{"compound": "YSc2Al3N6", "space_group": "P-3m1", "method": "PET-OMat-S (machine-learned potential)", "volume of the unit cell [Å³]": 125.9, "number of formula units Z": 1, "volume per atom [Å³]": 10.49}